Simulation summary

Within r2SCAN+rVV10, SnAgBaTe₃ (No. 11) is found to have a Vzz at the Ag nucleus of 2.15 ×10²¹ V/m², a quadrupole asymmetry parameter for silver of 0.43, a Vzz at the Ba nucleus of 3.91 ×10²¹ V/m², a quadrupole asymmetry parameter for barium of 0.33, a magnitude of e²qQ/h at the Ba site of 22.3 MHz and a Ba NQR frequency ν_NQR (highest line) of 11.4 MHz.